Calculated properties

When an As-for-S substitution in monoclinic RhSnS (#14) is calculated with HSE06, the (-1/0) defect level above the top of the valence band is 0.00 eV and the (-1/0) defect level below the bottom of the conduction band is 0.55 eV.

We ran r²SCAN with HSE06 band edges on interstitial Ca in orthorhombic CaTiO3 (Pnma) (remark: By its imaginary polar vibration the perfect crystal would distort at 0 K, and these numbers are for the undistorted form) and found that its (+1/+2) defect level above the top of the valence band is 3.92 eV, its (+1/+2) defect level below the bottom of the conduction band is 0.00 eV, its (0/+1) defect level above the top of the valence band is 3.92 eV and its (0/+1) defect level below the bottom of the conduction band is 0.00 eV.

We ran r²SCAN on a P–As defect pair (P_Si–As_Si) in 4H-SiC (#186) and found that its (0/+2) defect level above the top of the valence band is 2.36 eV.

We ran DD-RSH-CAM on the In self-interstitial in wurtzite InAs (#186) (remark: further charges may be stable) and found that its (+1/+2) defect level above the top of the valence band is 0.02 eV, its (+1/+2) defect level below the bottom of the conduction band is 0.54 eV, its (0/+1) defect level above the top of the valence band is 0.56 eV and its (0/+1) defect level below the bottom of the conduction band is 0.00 eV.

When a F–Mo defect pair (F_i–Mo_In) in cubic In2O3 is calculated with HSE06, the (0/+1) defect level above the top of the valence band is 2.56 eV and the (0/+1) defect level below the bottom of the conduction band is 0.05 eV.

We ran r²SCAN+rVV10 with HSE06 band edges on the Mg self-interstitial in α-Mg3Bi2 (remark: further charges may be stable) and found that its (+1/+2) defect level above the top of the valence band is 0.23 eV, its (+1/+2) defect level below the bottom of the conduction band is 0.01 eV, its (0/+1) defect level above the top of the valence band is 0.24 eV and its (0/+1) defect level below the bottom of the conduction band is 0.00 eV.

When a vacancy–C defect pair (V_Ge–C_Si) in zinc-blende Si0.5Ge0.5 (compositionally ordered alloy) is calculated with HSE06 (remark: C_Si–v_Ge(+1) can rearrange into a lower defect; C_Si–v_Ge(0) can rearrange into a lower defect; at or just beyond a band edge in HSE06), the (0/+1) defect level above the top of the valence band is 0.00 eV and the (0/+1) defect level below the bottom of the conduction band is 1.09 eV.

We ran HSE06 on an Y-on-Mg antisite defect in cubic Y2MgSe4 (#227) and found that its (0/+1) defect level above the top of the valence band is 2.13 eV and its (0/+1) defect level below the bottom of the conduction band is 0.04 eV.

We ran r²SCAN with HSE06 band edges on a Mo-for-Ta substitution in orthorhombic Ta2Pt3Se8 (#55) (remark: further charges may be stable) and found that its (0/+1) defect level above the top of the valence band is 0.81 eV and its (0/+1) defect level below the bottom of the conduction band is 0.36 eV.

We ran r²SCAN with HSE06 band edges on a N-for-O substitution in monoclinic SrGaTaO5 (#15) (8f lattice site located at 0.1, 0.2, 0.6) and found that its (+2/+3) defect level above the top of the valence band is 1.09 eV, its (+2/+3) defect level below the bottom of the conduction band is 4.13 eV, its (-1/0) defect level above the top of the valence band is 1.99 eV and its (-1/0) defect level below the bottom of the conduction band is 3.23 eV.

When the In self-interstitial in monoclinic InSbO4 (#14) is calculated with HSE06 (remark: further charges may be stable), the (+2/+3) defect level above the top of the valence band is 2.53 eV, the (+2/+3) defect level below the bottom of the conduction band is 0.21 eV, the (+1/+2) defect level above the top of the valence band is 2.64 eV, the (+1/+2) defect level below the bottom of the conduction band is 0.10 eV, the (0/+1) defect level above the top of the valence band is 2.71 eV and the (0/+1) defect level below the bottom of the conduction band is 0.02 eV.

When interstitial Co in orthorhombic ZrO2 (#29) is calculated with HSE06, the (+3/+4) defect level above the top of the valence band is 0.05 eV, the (+3/+4) defect level below the bottom of the conduction band is 5.46 eV, the (+2/+3) defect level above the top of the valence band is 1.82 eV, the (+2/+3) defect level below the bottom of the conduction band is 3.69 eV, the (+1/+2) defect level above the top of the valence band is 2.65 eV and the (+1/+2) defect level below the bottom of the conduction band is 2.86 eV.